Simulation summary

When orthorhombic Sr$_3$OTe$_2$ [Pnma] is calculated with diffusion Monte Carlo on cohesion (with LDA's fixed nodes, against r²SCAN), the change in cohesive energy on going from DFT to diffusion QMC is 0.00 eV/atom.

When rhombohedral Al4C3 [R-3m] is calculated with diffusion Monte Carlo on cohesion (with LDA's fixed nodes, against r²SCAN), the change in cohesive energy on going from DFT to diffusion QMC is -0.03 eV/atom.

When rock-salt CaSe [Fm-3m] is calculated with diffusion Monte Carlo on cohesion (with LDA's fixed nodes, against r²SCAN), the change in cohesive energy on going from DFT to diffusion QMC is -0.06 eV/atom.